GW (G0W0@r2SCAN) gives Sb<sub>2</sub>TeSe<sub>2</sub> (R3m) a calculated E<sub>gap</sub> of 0.61 eV.
r2SCAN meta-GGA predicts that Cu<sub>2</sub>Sc<sub>2</sub>Ge<sub>4</sub>O<sub>13</sub> (P2<sub>1</sub>/m) (at 600 K) has a 50% thermal conductivity accumulation frequency of 50 cm^-1 and a 90% thermal conductivity accumulation frequency of 249 cm^-1.
r2SCAN meta-GGA predicts that Sc<sub>6</sub>Sb<sub>3</sub>AsSe<sub>2</sub> (C2/m) has an abs. cross section per particle volume (small sphere in water, 400–700 nm) of 13 μm²/μm³ and an abs. cross section per particle volume (small sphere in water, 700–1350 nm) of 7.9 μm²/μm³.
r2SCAN meta-GGA gives AgCd<sub>2</sub>InSb<sub>4</sub> (Pc) a net spin moment of 0.00 μB/atom.
r2SCAN meta-GGA predicts that L12 TiPd<sub>3</sub> (remark: metallic, and in good metals electrons carry most of the heat) has a κ<sub>el</sub> at 300 K from the Wiedemann–Franz relation of 57 W m-1 K-1, a ratio of bulk modulus to shear modulus of 2.14, a compressional wave velocity of 5.59 km s⁻¹, a transverse wave speed c<sub>T</sub> of 3.00 km s⁻¹, a Debye-averaged speed of sound of 3.35 km s⁻¹, a Debye temp. of 407 K and a minimum phonon thermal conductivity of 1.1 W m-1 K-1.
r2SCAN meta-GGA gives La<sub>5</sub>In<sub>4</sub>Ge (P4/mmm) an absorptive part of the interband relative permittivity at 3 eV of 11 and an absorptive part of the interband relative permittivity at 5 eV of 6.2.
GGA-PBEsol predicts that LaMnCoGe<sub>2</sub> (I-4m2) has an average volume per atom of 17.1 Å³/atom.
PBE0 gives Mg<sub>Sc</sub>-Mg<sub>Sc</sub> in cubic scandium(III) oxide (remark: the host may rearrange around Mg_Sc–Mg_Sc(+1); the host may rearrange around Mg_Sc(+1)) an association energy (energy released on pairing) for Mg<sub>Sc</sub><sup>0</sup> + Mg<sub>Sc</sub><sup>+</sup> → (Mg<sub>Sc</sub>-Mg<sub>Sc</sub>)<sup>+</sup> of 1.16 eV.
r2SCAN meta-GGA gives ZrIrPtIn (I-4m2) an absorptive part of the interband relative permittivity at 0.5 eV of 48, an absorptive part of the interband relative permittivity at 0.75 eV of 35, an absorptive part of the interband relative permittivity at 1 eV of 31, an absorptive part of the interband relative permittivity at 1.25 eV of 28, an absorptive part of the interband relative permittivity at 1.5 eV of 25 and an absorptive part of the interband relative permittivity at 2 eV of 25.
r2SCAN meta-GGA gives Y<sub>3</sub>InS<sub>6</sub> (Cmc2<sub>1</sub>) a formation energy relative to the convex hull of 13 meV per atom, a cohesive energy (E<sub>coh</sub>) of 5.23 eV/atom and a volumetric mass density of 4.03 g/cc.
r2SCAN+U gives Ce<sub>6</sub>OsBr<sub>10</sub> (P-1) a m<sub>e</sub>* (10° from [110]) of 18 m_e.
r2SCAN meta-GGA predicts that Y<sub>12</sub>Cu<sub>5</sub>In (Immm) has a ρλ along the worst axis of 54.0 ×10⁻¹⁶ Ω m².